C$_{19}$H$_{17}$BrO$_2$ (P-1, No. 2) | r²SCAN+rVV10 | volume per atom 10 Å³ per atom
IrRh7 (Fm-3m) | DFT-PBEsol | volume per atom 14 Å³ per atom
Y2WMoSi2C (Cm), +2% uniaxial strain along [001] | DFT-r2SCAN | volume per atom 18 Å³ per atom
ordered RbKCdSn$_{0.5}$Si$_{0.5}$ (Amm2, No. 38) | DFT-PBEsol | volume per atom 36 Å³ per atom
SrPt$_2$InGe (P2$_1$/m, No. 11) | DFT-r2SCAN | volume per atom 21 Å³ per atom
Zn$_2$HgS$_2$Te (Imm2, No. 44) | Stillinger-Weber (force field) | volume per atom 24 Å³ per atom
Sc$_2$Cu$_6$Ge (C2/m, No. 12), at 6 GPa | SevenNet-0 (machine-learned potential) | volume per atom 14 Å³ per atom
CsAuS$_2$ (P4/mbm, No. 127) | DFT-PBEsol | volume per atom 28 Å³ per atom
GaIn6N2As5 (R3m) | DFT-PBEsol | volume per atom 23 Å³ per atom
gamma-TiAl (P4/mmm) | DFT-PBEsol | volume per atom 16 Å³ per atom
Y$_5$AlGe$_5$ (Cmcm, No. 63) | DFT-r2SCAN | volume per atom 22 Å³ per atom
Mg6Pd2Pt (P-3m1) | DFT-r2SCAN | volume per atom 18 Å³ per atom